DFT results

We ran DFT-r2SCAN on PbY6O12 (lead yttrium oxide) (P-1, no. 2) and found that its volume is 14.0 Å³ per atom.
We ran optB86b-vdW on ScAl16Sb15O48 (R3, no. 146) and found that its volume is 14.0 Å³ per atom.
We ran r2SCAN+rVV10 on C14H10N4S2 (P2_1/c, no. 14) and found that its volume is 10.3 Å³ per atom.
When Ca3Ga4 (Immm) is calculated with DFT-r2SCAN, the volume is 24.7 Å³ per atom.